DFT results

We ran DFT (r2SCAN) on Ca2NiGa7 [P-4m2] and found that its nearest neighbours (Ga–Ga) is 2.48 Å, its nearest neighbours (Ni–Ga) is 2.48 Å and its nearest neighbours (Ca–Ga) is 3.18 Å.
We ran r²SCAN+rVV10 on Y3In3ZrTe8 [R-3m] and found that its nearest neighbours (Zr–Te) is 2.96 Å, its nearest neighbours (Y–Te) is 3.06 Å and its nearest neighbours (In–Te) is 3.30 Å.
When SrMg2InSn [I4mm] is calculated with DFT (r2SCAN), the nearest neighbours (In–Sn) is 2.84 Å, the nearest neighbours (Mg–In) is 2.92 Å and the nearest neighbours (Sr–Sn) is 3.60 Å.
We ran DFT (r2SCAN) on ErYO2Te [P2_1/m] and found that its nearest neighbours (Er–O) is 2.19 Å, its nearest neighbours (Y–O) is 2.24 Å and its nearest neighbours (Er–Te) is 3.14 Å.
When InOF [Pbcm] is calculated with DFT (r2SCAN), the nearest neighbours (In–F) is 2.10 Å and the nearest neighbours (In–O) is 2.16 Å.
When Mg3InSn4 [P4/mmm] is calculated with DFT (r2SCAN), the nearest neighbours (Mg–Sn) is 3.16 Å and the nearest neighbours (In–Sn) is 3.28 Å.
We ran DFT (r2SCAN) on Ag2MoO4 [Fd-3m] and found that its nearest neighbours (Mo–O) is 1.78 Å and its nearest neighbours (Ag–O) is 2.47 Å.
We ran DFT (r2SCAN) on LiBaGaO3 [Cmcm] and found that its nearest neighbours (Ga–O) is 1.87 Å, its nearest neighbours (Li–O) is 1.94 Å and its nearest neighbours (Ba–O) is 2.75 Å.